PdCu3N (Pm-3m) by r²SCAN → bulk modulus B 181 GPa
AlP1−xSbx (x = 0.75)/GaAs1−xSbx (x = 0.875) heterojunction on a (001) GaSb substrate by HSE06+SOC → VBM of AlP0.25Sb0.75 relative to GaAs0.125Sb0.875 -0.507 eV, theoretical E_g(AlP0.25Sb0.75) 1.188 eV, theoretical E_g(GaAs0.125Sb0.875) 0.438 eV
Ru3Ir (P3m1, trigonal), ε_biax = -1.2% in the (0001) plane by r²SCAN → average volume per atom 13.5 Å^3/atom
HfFeRh4Zn2 (P4/mmm, tetragonal) by r²SCAN → electron occupation of the 3d subshell per zinc atom 10, band center ε_3d − E_F of occupied Zn states -6.95 eV
LaCe3Y2N6 (C2/m) by r²SCAN → density of states at the Fermi level 0.54 per eV per atom
La4RuIr (C2/c, monoclinic) by r²SCAN → shortest La–Ru distance 2.59 Å, shortest La–Ir distance 2.82 Å
Sr2NiO4 (Fd-3m) by r²SCAN → average volume per atom 15.2 Å^3/atom
TiGaGe (Cmcm, orthorhombic) by r²SCAN (remark: −0.92 eV on another face) → r²SCAN ΔE_ads(N) -0.20 eV
BaY2Se4 (Pnma, orthorhombic) by r2SCAN+rVV10 → average Bader charge of Ba 1.45 e, average Bader charge of Y 1.98 e, average Bader charge of Se -1.35 e
Co2NiGa8 (Cmmm, orthorhombic) by r²SCAN → average Bader charge of Co -0.54 e, average Bader charge of Ni -0.39 e, average Bader charge of Ga 0.18 e
BNbO4 (F-43m, cubic) by vdW-DF2 → effective mass of electrons 0.65 m_0
BeCaTe2 (I-42d) by r²SCAN (remark: doubtful) → effective mass of electrons 1.21 m_0